Simulation summary

RuH (space group Fm-3m)
functional: PBEsol
cell volume V (Z = 4): 61.74 Å³
volume per atom: 7.718 Å³

tetragonal Rb2CdSnTe4 (space group I-42m, #121)
functional: r²SCAN+rVV10
cell volume V (16 atoms): 573.8 Å³
volume per atom: 35.86 Å³

orthorhombic ScAl2InN4 (space group Pmmm, #47)
functional: LDA
cell volume V: 80.53 Å³
number of formula units Z: 1
volume per atom: 10.07 Å³

Nb2Cr3Fe (space group R-3m)
functional: r2SCAN
remark: doubtful
cell volume V (hexagonal axes): 245.8 Å³
number of formula units Z: 3